Calculated properties

LiO3 in Imm2 by r2SCAN -> average Bader volume of Li 3.3 Å3, average Bader volume of O 11.9 Å3
rhombohedral CdF10Pb4 in R-3m, rhombohedral by r2SCAN -> average Bader volume of Pb 20.7 Å3, average Bader volume of Cd 14.7 Å3, average Bader volume of F 14.7 Å3
orthorhombic Ni2Pd3Ti3 in Immm, orthorhombic by r2SCAN -> average Bader volume of Ti 10.1 Å3, average Bader volume of Ni 13.0 Å3, average Bader volume of Pd 18.8 Å3
Ba4CaMo3O12 in Immm by r2SCAN+U -> average Bader volume of Ba 22.0 Å3, average Bader volume of Ca 10.4 Å3, average Bader volume of Mo 9.7 Å3, average Bader volume of O 13.0 Å3
orthorhombic AlB3Sc in Cmcm, orthorhombic by r2SCAN -> average Bader volume of Sc 9.1 Å3, average Bader volume of Al 4.9 Å3, average Bader volume of B 11.8 Å3
CaAg4Au8 in I4/mmm by r2SCAN -> average Bader volume of Ca 14.4 Å3, average Bader volume of Ag 15.9 Å3, average Bader volume of Au 21.2 Å3
monoclinic C6H16Cl2N4O10 in P2_1/c, monoclinic by r2SCAN+rVV10 -> average Bader volume of C 6.7 Å3, average Bader volume of H 4.2 Å3, average Bader volume of O 16.2 Å3, average Bader volume of N 12.6 Å3, average Bader volume of Cl 5.4 Å3
orthorhombic Cu4Sn4Sr3 in Immm, orthorhombic by r2SCAN -> average Bader volume of Sr 20.2 Å3, average Bader volume of Cu 20.8 Å3, average Bader volume of Sn 32.1 Å3
monoclinic Ba3Sb3Sc in P2_1/c, monoclinic by r2SCAN+rVV10 -> average Bader volume of Ba 31.9 Å3, average Bader volume of Sc 13.6 Å3, average Bader volume of Sb 58.4 Å3
cubic CuGaPdSc in F-43m, cubic by r2SCAN -> average Bader volume of Sc 10.2 Å3, average Bader volume of Pd 20.1 Å3, average Bader volume of Cu 15.3 Å3, average Bader volume of Ga 15.6 Å3
tetragonal Al3Rh2V in P4/mmm, tetragonal by r2SCAN -> average Bader volume of V 14.5 Å3, average Bader volume of Rh 22.3 Å3, average Bader volume of Al 7.7 Å3
monoclinic F7Na3Tl in Cm, monoclinic by r2SCAN -> average Bader volume of Na 8.2 Å3, average Bader volume of Tl 14.8 Å3, average Bader volume of F 15.6 Å3
tetragonal GaPd5Y2 in I4mm, tetragonal by r2SCAN -> average Bader volume of Y 13.8 Å3, average Bader volume of Pd 19.7 Å3, average Bader volume of Ga 16.9 Å3
triclinic Au9In2Zn in P-1, triclinic by r2SCAN -> average Bader volume of Au 20.2 Å3, average Bader volume of Zn 13.2 Å3, average Bader volume of In 16.7 Å3
RbNbOBr2Cl2 in C2 by r2SCAN+rVV10 -> average Bader volume of Rb 26.5 Å3, average Bader volume of Nb 10.9 Å3, average Bader volume of O 15.2 Å3, average Bader volume of Br 35.5 Å3, average Bader volume of Cl 30.1 Å3
rhombohedral F6LiNaPd2 in R3, rhombohedral by r2SCAN -> average Bader volume of Na 7.9 Å3, average Bader volume of Li 3.2 Å3, average Bader volume of Pd 14.9 Å3, average Bader volume of F 14.3 Å3
orthorhombic CaCu6Ga6 in Immm, orthorhombic by r2SCAN -> average Bader volume of Ca 12.7 Å3, average Bader volume of Cu 13.3 Å3, average Bader volume of Ga 15.7 Å3
MoNi9Ga2 in P4/mmm by r2SCAN -> average Bader volume of Mo 12.6 Å3, average Bader volume of Ni 11.1 Å3, average Bader volume of Ga 11.1 Å3
C2PCl9 in R-3m by r2SCAN+rVV10 -> average Bader volume of C 6.7 Å3, average Bader volume of P 7.4 Å3, average Bader volume of Cl 27.2 Å3
ZrTi2Sn in Cmcm by r2SCAN -> average Bader volume of Zr 17.8 Å3, average Bader volume of Sn 31.2 Å3
orthorhombic Nb5PdRu6 in Immm, orthorhombic by r2SCAN -> average Bader volume of Nb 12.8 Å3, average Bader volume of Ru 17.7 Å3, average Bader volume of Pd 16.5 Å3
Ta2Fe3Pt4 in C2/m by r2SCAN -> average Bader volume of Ta 12.8 Å3, average Bader volume of Fe 11.2 Å3, average Bader volume of Pt 18.3 Å3
monoclinic Ca2Cu3Mg2 in C2/m, monoclinic by r2SCAN -> average Bader volume of Ca 18.7 Å3, average Bader volume of Mg 9.6 Å3, average Bader volume of Cu 32.1 Å3
BiNiB3O7 in Aem2 by r2SCAN+U -> average Bader volume of Bi 17.9 Å3, average Bader volume of Ni 8.8 Å3, average Bader volume of B 1.2 Å3, average Bader volume of O 11.5 Å3